{"formula": "NaTl3Cl6", "sg": "P21/c", "xc": "r²SCAN+rVV10", "volume of the unit cell [Å³]": 548.8, "number of atoms in the cell": 20}
{"formula": "Hf2TlC", "sg": "P63/mmc", "xc": "DFT-r2SCAN", "unit cell volume [Å³]": 142.0, "number of formula units Z": 2, "volume per atom [Å³]": 17.75}
{"formula": "Y2PtTe", "sg": "R-3m", "xc": "GAM", "unit cell volume (hexagonal axes) [Å³]": 339.1, "number of atoms in the cell": 12}
{"formula": "CsAcSe2", "sg": "P63/mmc", "xc": "DFT-PBEsol", "unit-cell volume [Å³]": 297.8, "number of formula units Z": 2}
{"formula": "full-Heusler Ru2VSi", "xc": "BLYP", "unit cell volume [Å³]": 217.9, "number of atoms in the cell": 16}
{"formula": "VCo3", "sg": "R-3m", "xc": "DFT-PBEsol", "cell volume (hexagonal axes) [Å³]": 374.8, "number of atoms in the cell": 36}
{"formula": "MgAlBr6", "sg": "Fm-3m", "xc": "DFT (LDA)", "unit cell volume (Z = 4) [Å³]": 1022}
{"formula": "HoOI", "sg": "P4/nmm", "xc": "r²SCAN+D4", "unit cell volume [Å³]": 141.1, "number of formula units Z": 2}
{"formula": "RbNiP3O9", "sg": "R3", "xc": "DFT-PBE", "cell volume (hexagonal axes, Z = 3) [Å³]": 664.2}
{"formula": "Nb4Mo3Ru", "sg": "Pmmm", "xc": "DFT-r2SCAN", "unit-cell volume [Å³]": 131.8, "number of atoms in the cell": 8, "volume per atom [Å³]": 16.47}
{"formula": "CoPdS2", "sg": "C2", "xc": "DFT-r2SCAN", "unit-cell volume (40 atoms) [Å³]": 723.6, "volume per atom [Å³]": 18.09}
{"formula": "Mg2CdSnSe4", "sg": "Pmmm", "xc": "DFT-PBEsol", "unit cell volume (Z = 1) [Å³]": 180.8, "volume per atom [Å³]": 22.60}
{"formula": "WC-type molybdenum mononitride", "sg": "P-6m2", "xc": "PET-MAD-S 1.6 (machine-learned potential)", "unit cell volume [Å³]": 20.20, "number of atoms in the cell": 2}
{"formula": "SrAg4Cd2", "sg": "I4/mmm", "xc": "DFT-r2SCAN", "volume of the conventional unit cell [Å³]": 298.6, "number of formula units Z": 2}
{"formula": "Cs2HfO3", "sg": "Cmcm", "xc": "r²SCANh", "unit-cell volume [Å³]": 514.3, "number of formula units Z": 4, "volume per atom [Å³]": 21.43}
{"formula": "SrCa2Te3", "sg": "P-3m1", "xc": "DFT-HSE06", "unit-cell volume [Å³]": 204.5, "number of atoms in the cell": 6}
{"formula": "RbNa2Nb3O9", "sg": "P3c1", "xc": "r²SCAN+rVV10", "cell volume (Z = 2) [Å³]": 377.4}
{"formula": "CsRb3Cu2As2", "sg": "Pm", "xc": "r²SCAN+rVV10", "unit cell volume [Å³]": 248.9, "number of formula units Z": 1}
{"formula": "ZrGe2SiO8", "sg": "Cmmm", "xc": "DFT-PBEsol", "conventional cell volume (Z = 2) [Å³]": 236.1}
{"formula": "lead(II) metavanadate (PbV2O6)", "sg": "P-31m", "xc": "SOGGA", "unit cell volume (9 atoms) [Å³]": 111.7, "volume per atom [Å³]": 12.41}
{"formula": "Sr2Cr2O5", "sg": "Pmmm", "xc": "PET-OMat-S (machine-learned potential)", "unit-cell volume [Å³]": 120.9, "number of formula units Z": 1}
{"formula": "InGaO3", "sg": "Cmc21", "xc": "HSE06+D3(BJ)", "volume of the conventional unit cell [Å³]": 243.9, "number of atoms in the cell": 20}
{"formula": "NH4NbCl3", "sg": "P21/m", "xc": "r²SCAN+rVV10", "cell volume V (18 atoms) [Å³]": 254.5, "volume per atom [Å³]": 14.14}
{"formula": "Y6C3Te2", "sg": "C2/m", "xc": "DFT-r2SCAN", "volume of the unit cell [Å³]": 516.8, "number of formula units Z": 2}